Simulation summary

rubidium fluoride (RbF$_3$) in P2$_1$2$_1$2$_1$ | HSE06 | calculated electronic band gap: 4.3 eV
K3TlCe2Se6 in C2/m | HSE06 | calculated electronic band gap: 1.2 eV
rubidium lithium sulfide (RbLiS) in P4/nmm | HSE06 | calculated electronic band gap: 3.8 eV
barium strontium niobium oxide (BaSrNbO$_4$) in I4mm | HSE06 | calculated electronic band gap: 0.0 eV